Calculated properties

r²SCAN+rVV10 gives K3IrBr6 (P21/c) an E above hull of 32 meV per atom, an atomisation energy per atom of 3.24 eV per atom, a density ρ of 4.19 g/cm3 and a SOC-corrected formation energy of -1.309 eV per atom.

DFT-HSE06 predicts that monoclinic As1 Hg1 Sb1 Sn3 (P2_1/m, monoclinic) has a calculated energy gap of 0.00 eV.